{"compound": "Gd(SO3)F", "space_group": "P21/m", "method": "r2SCAN", "net magnetization [μB per atom]": 1.2}
{"compound": "As2Se3", "space_group": "P21/m", "method": "r2SCAN+D4", "net magnetization [μB per atom]": 0.0}
{"compound": "FeIn", "space_group": "P6/mmm", "system": "spins up-up-down", "method": "PBEsol", "net magnetization [μB per atom]": 0.3}
{"compound": "CaFe3O4", "space_group": "I-42m", "method": "r2SCAN", "remark": "the magnetic order is undecided", "net magnetization [μB per atom]": 0.5}